Calculated properties

[r2SCAN] SrPtAl3 (Pnma): Sr 4d partial density of states at the Fermi level per eV per Sr atom = 0.37, Pt 5d partial density of states at the Fermi level per eV per Pt atom = 0.15, Al 3p partial density of states at the Fermi level per eV per Al atom = 0.29
[r2SCAN] Y3Ir3Al (Cmcm): Y 4d partial density of states at the Fermi level per eV per Y atom = 0.55, Ir 5d partial density of states at the Fermi level per eV per Ir atom = 0.36, Al 3p partial density of states at the Fermi level per eV per Al atom = 0.29
[r2SCAN+U] CoMnO12V4 (No. 1): C24 = 4.2 GPa, C25 = -4.6 GPa, C26 = 8.4 GPa, C34 = 5.2 GPa, C35 = 7.9 GPa, C36 = -3.2 GPa
[r2SCAN] Ta2V3 (Fmmm): lowest Γ-point phonon frequency excluding acoustic modes (imaginary reported as negative) = 57.21 cm⁻¹